DFT results

| Crystal | Symmetry | Functional | Result |
|---|---|---|---|
| Ga2ZnNb | I4/mmm, no. 139 | r²SCAN | cell volume V 124.5 Å³; number of atoms in the cell 8 |
| Li2RuVO6 | Pc | r²SCAN | unit cell volume (20 atoms) 190.4 Å³; volume per atom 9.520 Å³ |